Simulation summary

With r2SCAN with HSE06 band edges, we obtain for a crystalline Mo3Cd electrode on amorphous ZrO2, with 4.5 O/nm² at the interface (remark: a learned potential made the glass; doubtful) a barrier height ΦBp of 3.611 eV.
With r2SCAN with HSE06 band edges, we obtain for Re3Pt on amorphous ZrO2 (remark: a learned potential made the glass; doubtful) a barrier height ΦBp of 3.53 eV.
With r2SCAN with HSE06 band edges, we obtain for Al3Ti on amorphous Al2O3 (remark: a learned potential made the glass; doubtful) a barrier height ΦBp of 4.58 eV.
With r2SCAN with HSE06 band edges, we obtain for an Al3Mo electrode on amorphous ZrO2 (remark: a learned potential made the glass; doubtful) a barrier height ΦBp of 4.17 eV.
With r2SCAN with HSE06 band edges, we obtain for a largely disordered Pd3Ba electrode on amorphous HfO2 (remark: a learned potential made the glass; doubtful) a barrier height ΦBp of 3.862 eV.
Calculations on a MgRu electrode on amorphous Al2O3 with r2SCAN with HSE06 band edges (remark: a learned potential made the glass; doubtful) yield a barrier height ΦBp of 4.96 eV.
With r2SCAN with HSE06 band edges, we obtain for a Ti3Rh electrode on amorphous Al2O3 (remark: a learned potential made the glass; doubtful) a barrier height ΦBp of 4.626 eV.
With r2SCAN with HSE06 band edges, we obtain for LuMo on amorphous Al2O3 (remark: a learned potential made the glass; doubtful) a barrier height ΦBp of 4.92 eV.
With r2SCAN with hybrid band edges, we obtain for amorphous Ti0.9Ga0.1O1.95/GaN (remark: a learned potential made the glass) a hole tunneling barrier of 0.884 eV.
With r2SCAN with hybrid band edges, we obtain for amorphous Ta0.8Al0.2O2.3 on 4H-SiC (remark: a learned potential made the glass) a hole tunneling barrier of 2.28 eV.
Calculations on CoZr on amorphous SiO2 with r2SCAN with HSE06 band edges (remark: a learned potential made the glass; doubtful) yield a barrier height ΦBp of 5.808 eV.
With r2SCAN with hybrid band edges, we obtain for amorphous AlO1.29N0.14/GaN (remark: a learned potential made the glass) a hole tunneling barrier of 1.025 eV.
With r2SCAN with HSE06 band edges, we obtain for BeW on amorphous ZrO2 (remark: a learned potential made the glass; doubtful) a barrier height ΦBp of 3.998 eV.
With r2SCAN+rVV10 with HSE06 band edges, we obtain for orthorhombic BiVO4(010) with an orthorhombic NiSi(001) overlayer (remark: this method failed a lab check: a barrier's change between two metals on one substrate) a barrier height ΦBp of 3.03 eV.